HfCuGaAl [Pmmm] by r2SCAN meta-GGA → lowest zone-centre optic mode frequency (negative when imaginary) 109.1 cm-1, orientation-averaged linear thermal expansion coefficient αL(300 K) 11.89 ppm/°C, Grüneisen γ(300 K) 1.828, heat capacity at 300 K under constant pressure 96.28 J/(mol K), entropy at 298.15 K 134.24 J/(mol K)
Zn5MnO4(BO3)2 [Pmc21] by r²SCAN+U → E_above_hull 77 meV/atom, density of states at the Fermi level 0.11 per eV per atom, γ_band 4.5 mJ/(mol K²), ρ 5.38 g/cc
KCaBe2(BO3)2F [P-31c] by r2SCAN meta-GGA → CV at 50 K 25 J/(mol K), CV at 100 K 78 J/(mol K), CV at 200 K 153 J/(mol K), CV at 298 K 202 J/(mol K), CV at 600 K 274 J/(mol K), CV at 1000 K 303 J/(mol K)
Sc4PtSnO [Cmcm] by r2SCAN meta-GGA → E_above_hull 107 meV/atom, energy of cohesion 5.52 eV/atom, density of states at the Fermi level 0.48 per eV per atom, γ_band 7.98 mJ/(mol K²), ρ 6.35 g/cc, ΔEf with SOC -1.539 eV/atom
alpha-Cu2P2O7 by r2SCAN meta-GGA → CV at 50 K 31 J/(mol K), CV at 100 K 76 J/(mol K), CV at 200 K 141 J/(mol K), CV at 298 K 180 J/(mol K), CV at 600 K 238 J/(mol K), CV at 1000 K 258 J/(mol K)
SrLaIn [Pnma] by r2SCAN meta-GGA → E_above_hull 0.0 meV/atom, energy of cohesion 3.21 eV/atom, density of states at the Fermi level 0.10 per eV per atom, γ_band 0.66 mJ/(mol K²), ρ 5.40 g/cc
TiMoAs2 [P-3m1] by r2SCAN meta-GGA → E_above_hull 81 meV/atom, energy of cohesion 4.62 eV/atom, density of states at the Fermi level 0.46 per eV per atom, γ_band 4.36 mJ/(mol K²), ρ 7.40 g/cc
AgIn2 with Al on 4 of 16 In sites by r2SCAN meta-GGA → ΔV/V on formation from the elements -1.67 %, formation enthalpy 0.0126 eV/atom, reaction energy for formation from competing phases 0.051 eV/atom
MoFe14Al [Cmmm] by r2SCAN meta-GGA → E_above_hull 51 meV/atom, energy of cohesion 4.66 eV/atom, density of states at the Fermi level 0.56 per eV per atom, γ_band 21.3 mJ/(mol K²), ρ 7.79 g/cc
Hf8C5N3 [R-3m] by r2SCAN meta-GGA → E_above_hull 5 meV/atom, energy of cohesion 7.92 eV/atom, density of states at the Fermi level 0.20 per eV per atom, γ_band 7.5 mJ/(mol K²), ρ 13.05 g/cc, ΔEf with SOC -1.454 eV/atom
Pd2Pt2Ni3 [Cmmm] by PBEsol+DMFT → Sommerfeld constant 65.842 mJ/(mol K²)
ErIrGe2 [Immm] by r2SCAN meta-GGA (remark: 4f levels left out) → E_above_hull 0.0 meV/atom, density of states at the Fermi level 0.29 per eV per atom, γ_band 2.68 mJ/(mol K²), ρ 11.26 g/cc, ΔEf with SOC -0.859 eV/atom
SrPdSn2 [R-3m] by r2SCAN meta-GGA → E_above_hull 22 meV/atom, energy of cohesion 3.80 eV/atom, density of states at the Fermi level 0.30 per eV per atom, γ_band 2.80 mJ/(mol K²), ρ 6.73 g/cc, ΔEf with SOC -0.691 eV/atom
PdPt2Au [R-3m] by r2SCAN meta-GGA → E_above_hull 59 meV/atom, energy of cohesion 4.72 eV/atom, density of states at the Fermi level 1.11 per eV per atom, γ_band 10.52 mJ/(mol K²), ρ 18.32 g/cc, ΔEf with SOC -0.004 eV/atom
Cu2Au4Zn3 [C2/m] by r2SCAN meta-GGA → E_above_hull 18 meV/atom, energy of cohesion 3.03 eV/atom, density of states at the Fermi level 0.26 per eV per atom, γ_band 5.49 mJ/(mol K²), ρ 13.66 g/cc, ΔEf with SOC -0.164 eV/atom
B2 PrHg by r2SCAN meta-GGA → phonon entropy Sph(50 K) 29.8 J/(mol K), phonon entropy Sph(100 K) 58.8 J/(mol K), phonon entropy Sph(200 K) 91.6 J/(mol K), phonon entropy Sph(298 K) 111.2 J/(mol K), phonon entropy Sph(600 K) 146.0 J/(mol K), phonon entropy Sph(1000 K) 171.4 J/(mol K)
RbCuCrTe2S [P2_1/m] by r²SCAN+rVV10 → E_above_hull 40 meV/atom, energy of cohesion 3.52 eV/atom, density of states at the Fermi level 0.34 per eV per atom, γ_band 4.80 mJ/(mol K²), ρ 5.26 g/cc, ΔEf with SOC -0.717 eV/atom
ScIrBi [F-43m] by r2SCAN meta-GGA → E_above_hull 54 meV/atom, energy of cohesion 5.17 eV/atom, density of states at the Fermi level 0.80 per eV per atom, γ_band 5.67 mJ/(mol K²), ρ 11.09 g/cc, ΔEf with SOC -0.631 eV/atom
HfNi5Pt6 [Cmmm] by r2SCAN meta-GGA → E_above_hull 64 meV/atom, energy of cohesion 5.70 eV/atom, density of states at the Fermi level 0.86 per eV per atom, γ_band 24.2 mJ/(mol K²), ρ 16.45 g/cc, ΔEf with SOC -0.383 eV/atom
TiCr2 [Fd-3m] by r2SCAN meta-GGA → phonon entropy Sph(50 K) 1.8 J/(mol K), phonon entropy Sph(100 K) 13.2 J/(mol K), phonon entropy Sph(200 K) 44.1 J/(mol K), phonon entropy Sph(298 K) 69.0 J/(mol K), phonon entropy Sph(600 K) 117.9 J/(mol K), phonon entropy Sph(1000 K) 155.4 J/(mol K); vs measured: standard entropy = 86.5 J/(mol K) (cubic, 298 K)
Cu4(NH3)(CN2)2 [P6_3mc] by r2SCAN meta-GGA → CV at 50 K 64 J/(mol K), CV at 100 K 120 J/(mol K), CV at 200 K 182 J/(mol K), CV at 298 K 217 J/(mol K), CV at 600 K 270 J/(mol K), CV at 1000 K 302 J/(mol K)
Tm2In [P6_3/mmc] by r2SCAN meta-GGA → E_above_hull 0.0 meV/atom, density of states at the Fermi level 0.96 per eV per atom, γ_band 6.78 mJ/(mol K²), ρ 9.40 g/cc, total magnetic moment μ_tot excluding 4f electrons 0.61 μB per formula unit
CoIr2Ga4 [R-3m] by r2SCAN meta-GGA → E_above_hull 42 meV/atom, energy of cohesion 4.72 eV/atom, density of states at the Fermi level 0.40 per eV per atom, γ_band 6.58 mJ/(mol K²), ρ 11.67 g/cc, ΔEf with SOC -0.375 eV/atom
Mg5Pt6Sb [Immm] by r2SCAN meta-GGA → E_above_hull 50 meV/atom, energy of cohesion 4.56 eV/atom, density of states at the Fermi level 0.25 per eV per atom, γ_band 7.0 mJ/(mol K²), ρ 12.25 g/cc, ΔEf with SOC -0.750 eV/atom